First-principles data

r2SCAN+U gives AgFeO<sub>3</sub> [R-3] a μ_0M_s of 0.62 T and a spin polarization at the Fermi level of 100 %. r2SCAN+U predicts that Zn<sub>2</sub>MnNpO<sub>6</sub> [R-3] has a μ_0M_s of 0.58 T.